Calculated properties

Ti2AuSn in P4/mmm; r2SCAN meta-GGA; magnitude of the Ti spin magnetic moment with spin-orbit coupling 1.06 μ_B
KMnThS3 in Cmcm, no. 63; r2SCAN+rVV10; magnitude of the Mn spin magnetic moment with spin-orbit coupling 3.65 μ_B; total spin magnetic moment with spin-orbit coupling 4.00 μB per formula unit
KNaNpBr6 in P-31c, no. 163; r2SCAN+U; magnitude of the Np spin magnetic moment with spin-orbit coupling 2.84 μ_B; total spin magnetic moment with spin-orbit coupling 2.88 μB per formula unit
TlMnVBr6 in C2; r2SCAN+U+rVV10; magnitude of the Mn spin magnetic moment with spin-orbit coupling 4.54 μ_B; magnitude of the V spin magnetic moment with spin-orbit coupling 1.87 μ_B; total spin magnetic moment with spin-orbit coupling 7.00 μB per formula unit
Rb2PbCoF6 in C2/m, no. 12; r2SCAN+U; magnitude of the Co spin magnetic moment with spin-orbit coupling 2.64 μ_B
Na8EuSn6 in P2_1/m, no. 11; r2SCAN meta-GGA; magnitude of the Eu spin magnetic moment with spin-orbit coupling 6.86 μ_B
CmNiPb in Pnma; r2SCAN meta-GGA; size of the spin moment μ_S per curium atom with spin-orbit interaction included 6.68 μ_B
MnPaI6 in C2/m, no. 12; r2SCAN+U+rVV10; magnitude of the Mn spin magnetic moment with spin-orbit coupling 4.61 μ_B; magnitude of the Pa spin magnetic moment with spin-orbit coupling 0.98 μ_B; total spin magnetic moment with spin-orbit coupling 5.93 μB per formula unit
Sc4CoPt3 in Pmmm, no. 47; r2SCAN meta-GGA; magnitude of the Co spin magnetic moment with spin-orbit coupling 1.64 μ_B
WMn2Pt9 in P4/mmm, no. 123; r2SCAN meta-GGA; magnitude of the Mn spin magnetic moment with spin-orbit coupling 4.15 μ_B
PuPt2 in Fd-3m; r2SCAN meta-GGA; magnitude of the Pu spin magnetic moment with spin-orbit coupling 4.80 μ_B; total spin magnetic moment with spin-orbit coupling 5.03 μB per formula unit
AgPuO3 in Pnma; r2SCAN meta-GGA; magnitude of the Pu spin magnetic moment with spin-orbit coupling 2.58 μ_B; total spin magnetic moment with spin-orbit coupling 2.84 μB per formula unit
Fe4Ni15Sn in P4/mmm, no. 123; r2SCAN meta-GGA; magnitude of the Fe spin magnetic moment with spin-orbit coupling 3.21 μ_B; total spin magnetic moment with spin-orbit coupling 22.11 μB per formula unit
Ti2AuAl3 in R-3m; r2SCAN meta-GGA; magnitude of the Ti spin magnetic moment with spin-orbit coupling 0.57 μ_B; total spin magnetic moment with spin-orbit coupling 1.32 μB per formula unit
Ra2BiIrO6 in Fm-3m, no. 225; r2SCAN meta-GGA; magnitude of the Ir spin magnetic moment with spin-orbit coupling 0.79 μ_B; total spin magnetic moment with spin-orbit coupling 1.82 μB per formula unit
CsOsF6 (caesium hexafluoroosmate(V)) in R-3m, no. 166; r2SCAN meta-GGA; magnitude of the Os spin magnetic moment with spin-orbit coupling 1.37 μ_B